With r2SCAN, we obtain for Ho3TaO7 in C2221, No. 20 a position of the hole polaron level relative to the valence band edge of 1.94 eV and a stabilisation energy of the self-trapped hole relative to the delocalised hole of 0.667 eV.